Computed values

1. TaNbRu2 [P4/mmm]: PET-MAD-S 1.6 (machine-learned potential) (remark: doubtful: it relaxed to a cell whose proportions differ from the given one's by over 8%) unit-cell volume 63.13 Å³, number of atoms in the cell 4
2. MgIr6Ga6 [P6/mmm]: DFT (PBEsol) conventional cell volume (13 atoms) 203.2 Å³
3. BaCuPO4 [I-4]: r2SCAN0 unit cell volume (14 atoms) 231.4 Å³
4. CaF2-type PtGa2: revPBE unit cell volume (12 atoms) 223.0 Å³
5. TeO [P21]: r2SCAN+rVV10 unit cell volume 1439 Å³, number of formula units Z 36, volume per atom 19.98 Å³
6. Mn3PdF8 [R-3]: HSE06 hybrid DFT unit-cell volume (hexagonal axes, Z = 3) 441.0 Å³
7. Sc12Co6Ru [Im-3]: r2SCAN meta-GGA volume of the unit cell (Z = 2) 698.8 Å³
8. Ag3ZrCl2F6 [C2/m]: r2SCAN meta-GGA unit-cell volume (Z = 2) 419.3 Å³, volume per atom 17.47 Å³
9. CaYbCo4Ge4 [Cmmm]: DFT (PBEsol) (remark: doubtful: it relaxed to a cell whose proportions differ from the given one's by over 8%) unit cell volume 308.0 Å³, number of atoms in the cell 20, volume per atom 15.40 Å³
10. TiVC2 [Fd-3m]: r2SCAN meta-GGA unit cell volume 606.1 Å³, number of formula units Z 16
11. RuPt [P4/mmm]: AM05 cell volume 27.97 Å³, number of atoms in the cell 2
12. La2CuSiN4 [I-4]: r2SCAN meta-GGA volume of the unit cell (Z = 2) 215.7 Å³
13. CuGaS2 [Fdd2]: SevenNet-0+D3(BJ) (machine-learned potential) unit cell volume 586.7 Å³, number of formula units Z 8
14. GeSnO2 [P4mm]: rev-vdW-DF2 unit cell volume 64.04 Å³, number of atoms in the cell 4
15. Y3PtZn2 [P4/mmm]: PET-OMat-S (machine-learned potential) unit cell volume (Z = 1) 133.9 Å³, volume per atom 22.31 Å³
16. 2H-SnS2 [P-3m1]: optB88-vdW volume of the unit cell (Z = 1) 70.44 Å³